Crystal  Space group  Theory  Cell volume V (hexagonal axes, Z = 3) [Å³]  Volume per atom [Å³]
rhombohedral Sr<sub>2</sub>Ir<sub>3</sub>Au  R-3m  vdW-DF-cx  351.0  19.50